DFT results

Compound, Space group, Method, Result
Mo3Ru, P4/mmm, r2SCAN meta-GGA, cell volume 60.78 Å³; number of formula units Z 1
Ru2In3Pb, Fmmm, r2SCAN+SOC, cell volume (Z = 4) 517.5 Å³; volume per atom 21.56 Å³
SiGe₉, "I4̄m2, #119", HSE06 hybrid DFT, cell volume 452.8 Å³; number of formula units Z 2; volume per atom 22.64 Å³
MgRu₃B₄, "Cmcm, #63", r2SCAN meta-GGA, cell volume 329.9 Å³; number of atoms in the cell 32